DFT results

| Crystal | Space group | System | Method | Result |
|---|---|---|---|---|
| PtAl₄Sn | P4/mmm | constrained to the PtAl₄Ge lattice | r2SCAN meta-GGA | resistivity times mean free path, ρλ (along c) 26.48 10⁻¹⁶ Ω m² |
| MgTa₂Sn | P4/mmm | - | DFT (PBEsol) | resistivity times mean free path, ρλ (along c) 13.30 10⁻¹⁶ Ω m² |
| V₂Ru₃ | I4/mmm | - | r2SCAN meta-GGA | resistivity times mean free path, ρλ (along c) 25.58 10⁻¹⁶ Ω m² |
| WRuNi2 | I4/mmm | - | r2SCAN meta-GGA | resistivity times mean free path, ρλ (along c) 8.783 10⁻¹⁶ Ω m²; energy relative to the I-4m2 structure 36.99 meV/atom |
| Si3C2Ge | I-4m2 | - | r2SCAN meta-GGA | resistivity times mean free path, ρλ (along c) 127.2 10⁻¹⁶ Ω m² |
| ZrCuAg | P4/nmm | - | r2SCAN meta-GGA | resistivity times mean free path, ρλ (along c) 16.38 10⁻¹⁶ Ω m² |
| ReRu₂ | P6₃/mmc | - | r2SCAN meta-GGA | resistivity times mean free path, ρλ (along c) 6.866 10⁻¹⁶ Ω m² |
| NiGe₂ | I4/mcm | - | DFT (PBEsol) | resistivity times mean free path, ρλ (along c) 11.00 10⁻¹⁶ Ω m² |
| ZrRhPt | P6₃/mmc | constrained to the TiRhPt lattice | r2SCAN meta-GGA | resistivity times mean free path, ρλ (along c) 9.693 10⁻¹⁶ Ω m² |
| Ag2GeSn | P4/mmm | - | r2SCAN meta-GGA | resistivity times mean free path, ρλ (along c) 11.76 10⁻¹⁶ Ω m² |
| CaCo2GeP | I4mm | on the lattice of SrCo2GeP | DFT (PBEsol) | resistivity times mean free path, ρλ (along c) 15.04 10⁻¹⁶ Ω m² |
| Sc3Ga | I4/mmm | - | DFT (PBEsol) | resistivity times mean free path, ρλ (along c) 12.24 10⁻¹⁶ Ω m² |